crystal	symmetry	method	result
TaNbMo	I4mm	DFT (r2SCAN)	N_5d(E_F) of Ta in states/(eV·Ta atom) 0.70; N_4d(E_F) of Nb in states/(eV·Nb atom) 0.72; N_4d(E_F) of Mo in states/(eV·Mo atom) 0.82
niobium tin carbide (Nb2SnC)	#12	DFT (r2SCAN)	N_4d(E_F) of Nb in states/(eV·Nb atom) 0.73; N_5s(E_F) of Sn in states/(eV·Sn atom) 0.050; N_5p(E_F) of Sn in states/(eV·Sn atom) 0.25; N_2p(E_F) of C in states/(eV·C atom) 0.082